DFT results

Q: What does r2SCAN+rVV10 give for amorphous SiZrON (34.1 at.% Si, 2.2 at.% Zr, 45.9 at.% O and 17.8 at.% N) (remark: a learned potential made the glass)?
A: The harmonic heat capacity at 500 K is 0.912 J/(g K) and the harmonic heat capacity at 600 K is 0.974 J/(g K).

Task: estimate the r2SCAN+rVV10 with HSE06 band edges result for a magnesium-for-copper substitution in I-copper tungsten sulfide in I-42m, No. 121 (at the chemical potential limit most favorable to the defect).
Answer: ΔEf(q = +1) with the Fermi energy at the VBM 1.11 eV, ΔEf(q = 0) with the Fermi energy at the VBM 2.54 eV and ΔEf(q = -1) with the Fermi energy at the VBM 4.95 eV

Q: What does HSE06 + spin-orbit coupling give for free carriers (electrons) in YLa5N6 in C2/m, No. 12?
A: The (PF/τ)_max (300 K) is 9.3 ×10¹⁰ W/(m K² s), the (PF/τ)_max (600 K) is 25 ×10¹⁰ W/(m K² s) and the (PF/τ)_max (900 K) is 43 ×10¹⁰ W/(m K² s).

Task: estimate the r2SCAN+rVV10 result for C11H16BrN in P2_1, No. 4.
Answer: energy spacing of the two uppermost valence bands 0.00 eV